| formula | symmetry | method | calculated E_gap with SO coupling [eV] |
|---|---|---|---|
| Zn2Sc5Te | No. 140 | DFT-r2SCAN | 0.00 |